First-principles data

Formula; Space group; Method; Remark; Result
CoFe₃Si₄; R3; r²SCAN; -; unit-cell volume (hexagonal axes, 24 atoms) 259.0 Å³
manganese tetraboride; P2₁/c; r2SCAN+D3; -; unit-cell volume (20 atoms) 142.6 Å³
Pt₈Co₂MnFe; P3̄1m; r²SCAN; -; unit-cell volume (12 atoms) 173.2 Å³
V₂Ti₃Cr₃Li₄O₁₆; P1; r²SCAN; -; unit-cell volume (Z = 1) 284.2 Å³
IrAsTe; Pmn2₁; GGA-PBEsol; -; unit-cell volume (Z = 2) 121.9 Å³
CaZnHf2N4; Cmcm; r²SCAN; -; unit-cell volume (32 atoms) 400.0 Å³
Li13AlSi2Te4; P-4m2; r2SCAN+rVV10; -; unit-cell volume (20 atoms) 384.8 Å³
Zn₃Fe₂Ce; P6/mmm; GGA-PBEsol; doubtful; "unit-cell volume 91.13 Å³; number of formula units Z 1; volume per atom 15.19 Å³"
RuYSi₂; P2₁/m; r²SCAN; -; "unit-cell volume 141.1 Å³; number of formula units Z 2"
MgTi; Pm3̄m; PET-OMat-S (machine-learned potential); -; "unit-cell volume (2 atoms) 37.67 Å³; volume per atom 18.83 Å³"
Zn₆AgHf; P4/mmm; BEEF-vdW; -; "unit-cell volume 131.1 Å³; number of formula units Z 1"
Mo₂NbTaC₂; P3m1; PET-OMat-S (machine-learned potential); -; "unit-cell volume 80.03 Å³; number of formula units Z 1"
aluminium phosphide; P4₂/mnm; GGA-PBEsol; -; "unit-cell volume 171.5 Å³; number of formula units Z 4"
MoTaC; P3m1; r²SCAN; -; "unit-cell volume 39.39 Å³; number of atoms in the cell 3"
HfNi; P31m; GGA-PBEsol; -; unit-cell volume (18 atoms) 277.3 Å³
PmPo; Fm3̄m; vdW-DF; -; "unit-cell volume 285.5 Å³; number of atoms in the cell 8; volume per atom 35.69 Å³"